Computed values

Crystal & Symmetry & Method & Result \\
\hline
CaMg7O8 & P3m1 & PBEsol & unit-cell volume (16 atoms) 198.8 Å³ \\
SrSnO & P2_1/m, #11 & r2SCAN & unit-cell volume 1852 Å³; number of atoms in the cell 78; volume per atom 23.74 Å³ \\
rock-salt GeS & Fm-3m & revPBE & unit-cell volume (Z = 4) 163.2 Å³ \\
Cu2ZnTiS4 & P-42m & HSE06 & unit-cell volume 153.9 Å³; number of formula units Z 1 \\
Ti2TaZn3 & P4/mmm & r2SCAN & unit-cell volume (Z = 1) 92.88 Å³; volume per atom 15.48 Å³ \\
AlGaCO & Pmm2, #25 & r2SCAN & unit-cell volume (Z = 1) 46.52 Å³; volume per atom 11.63 Å³ \\
ordered Cs2Hf0.5Ti0.5Cl6 & R-3m, #166 & PBEsol & unit-cell volume (hexagonal axes, 54 atoms) 1618 Å³ \\
Sr2N2Cl & C2/c, #15 & r2SCAN & unit-cell volume 400.6 Å³; number of formula units Z 4 \\
ScHfZr5Ti & Amm2, #38 & r2SCAN & unit-cell volume (16 atoms) 362.0 Å³ \\
Sc8Ti31RuN40 & P4/m, #83 & r2SCAN & unit-cell volume 785.6 Å³; number of formula units Z 1 \\
CdSbO2Cl & C2/m & r²SCAN+D3(BJ)-ATM & unit-cell volume (Z = 4) 346.4 Å³ \\
Cu4Cd2SiGeS8 & Pm & HSE06 & unit-cell volume 317.0 Å³; number of atoms in the cell 16; volume per atom 19.81 Å³ \\
KGdO2 & R-3m, #166 & PBEsol & unit-cell volume (hexagonal axes) 195.9 Å³; number of formula units Z 3 \\
Zr4Au3In & P4/mmm & HSE06 & unit-cell volume 159.9 Å³; number of atoms in the cell 8 \\
zinc blende hafnium(IV) carbide & - & MS2 & unit-cell volume 126.2 Å³; number of formula units Z 4; volume per atom 15.77 Å³ \\
Tl2LaYS4 & P2/m, #10 & r²SCAN+rVV10 & unit-cell volume 218.4 Å³; number of atoms in the cell 8 \\
CaInBr3 & Cmcm, #63 & PBEsol & unit-cell volume (20 atoms) 622.5 Å³ \\
TiV3Mn8 & P-4m2 & r2SCAN & unit-cell volume (12 atoms) 141.2 Å³; volume per atom 11.76 Å³ \\
W2IrRh & P4/mmm & PET-OMat-S (machine-learned potential) & unit-cell volume (4 atoms) 60.25 Å³ \\
Lu2ScF9 & R-3, #148 & rev-vdW-DF2 & unit-cell volume (hexagonal axes, Z = 3) 479.1 Å³; volume per atom 13.31 Å³ \\
LaAu3C3 & Cm & r2SCAN & unit-cell volume 1973 Å³; number of atoms in the cell 112 \\
Ga2SiO & Fdd2, #43 & SevenNet-l3i5 (machine-learned potential) & unit-cell volume (32 atoms) 539.2 Å³ \\
TlBiF6 & R-3m, #166 & HSE06 & unit-cell volume (hexagonal axes) 457.0 Å³; number of formula units Z 3 \\
calcite calcium carbonate & - & PBEsol & unit-cell volume (hexagonal axes, Z = 6) 365.9 Å³ \\
YAuO2 & R-3m, #166 & HSE06 & unit-cell volume (hexagonal axes) 197.5 Å³; number of atoms in the cell 12 \\
In2O & P-3m1 & HSE06 & unit-cell volume 61.86 Å³; number of atoms in the cell 3; volume per atom 20.62 Å³ \\
Mn5Ge & Amm2, #38 & r2SCAN & unit-cell volume (Z = 2) 174.5 Å³ \\
CoMnIn2O6 & Pm, #6 & r²SCAN+U & unit-cell volume (20 atoms) 229.8 Å³ \\
GdPa4N5 & P4/nmm, #129 & r2SCAN & unit-cell volume 302.6 Å³; number of formula units Z 2 \\
ordered Cs0.25Rb0.75Cl & Pm-3m, #221 & r²SCAN+rVV10 & unit-cell volume 295.7 Å³; number of atoms in the cell 8 \\
OsO2F4 & P6_1, #169 & PET-OMAD-S+D3(BJ) (machine-learned potential) & unit-cell volume 596.1 Å³; number of formula units Z 6 \\
Hf2ON2 & Pnma, #62 & r²SCAN+rVV10 & unit-cell volume 217.8 Å³; number of atoms in the cell 20; volume per atom 10.89 Å³ \\